Calculated properties

Q: What does a learned potential, harmonic, on a structure that the potential relaxed and DFT didn't give for Ba4CoO5 [P4/nmm]?
A: The frequency of the softest zone-centre optic mode with a machine-learning interatomic potential (negative when imaginary) is 30 1/cm, the ML-potential frequency of the top Gamma-point phonon excluding the LO shift is 527 1/cm, the lowest phonon frequency at cell-doubling wavevectors from a machine-learning potential (negative if imaginary) is -147 1/cm, the largest imaginary phonon frequency from a machine-learning potential (given as negative, 0 if none) is -147 1/cm and the maximum phonon frequency (machine-learning potential) is 580 1/cm.

Task: estimate the DFT (PBEsol) result for the (100) surface of CrMnB8 [C2/m] (8.1 Å film).
Answer: DOS near EF (about ±0.2 eV) 0.270 states/eV per atom

Q: What does DFT (PBEsol) give for the indium gallium aluminum nitride InGaAlN3 [P3m1, No. 156] (biaxial ε∥ = -1.6%, (0001) plane)?
A: The shear modulus (VRH average) is 82.12 GPa, the Young's modulus (Voigt–Reuss–Hill average) is 214.7 GPa, the elastic constant C11 is 321.4 GPa, the elastic constant C12 is 125.7 GPa and the elastic constant C13 is 97.90 GPa.

Q: What does DFT (PBE) give for a neutral In vacancy defect (site 1 of 3) in indium gallium oxide In3GaO6 [R3, No. 146] (40-atom supercell)?
A: The total spin moment per cell is 3 Bohr magnetons and the maximum local spin moment is 0.421 Bohr magnetons.

Q: What does DFT (LDA) give for an isolated sheet of YBiSSe2 [R3m, No. 160] (3L)?
A: The cleavage energy is 0.4 J/m2.

Q: What does DFT (r2SCAN) give for Cu (biaxial ε∥ = +0.8%, (001) plane)?
A: The ρph(300 K) in the ab plane is 1.716 μΩ-cm, the phonon resistivity ρph parallel to c at room temperature is 1.728 μΩ-cm, the λep is 0.126 and the 300 K electron mean free path is 39.61 nm.
Measurements on unstrained Cu (Fm-3m) find a resistivity of 1.67 μΩ cm (293 K, bulk) and an electron–phonon coupling constant of 0.08 (femtosecond pump-probe reflectivity). Measurements on unstrained Cu (fcc, Fm-3m) find a resistivity of 1.7 μΩ cm (bulk).

Q: What does hybrid DFT (HSE06) give for the lead oxide Pb2O3 [R-3, No. 148]?
A: The calculated Eg^dir is 3.07 eV.

Task: estimate the r²SCAN+rVV10 result for intermetallic CsPt2Bi2 [I4/mmm, No. 139].
Answer: volume per atom 30 Å³/atom

Q: What does DD-r²SCANH with spin-orbit coupling give for TlBrO3 [R3m, No. 160]?
A: The difference between the lowest direct and fundamental band gaps (E_dir − Eg) in DD-r2SCANH is 0.43 eV.

Task: estimate the DFT (r2SCAN) result for intermetallic Tm3ScNi8Sn4 [Pmm2, No. 25] (remark: 4f levels left out).
Answer: calculated electronic band gap 0.0 eV

Task: estimate the r²SCAN linear response, mean field result for inverse spinel CoFe2O4 [Imma, No. 74] (transition: Curie).
Answer: mean-field Curie temperature from linear-response theory 1099 K

Task: estimate the r²SCAN+rVV10 result for the thallium protactinium selenide Tl3PaSe4 [I-43m, No. 217].
Answer: D_calc 7.86 g cm⁻³, energy relative to competing phases 201 meV atom⁻¹ and cohesion energy 3.83 eV atom⁻¹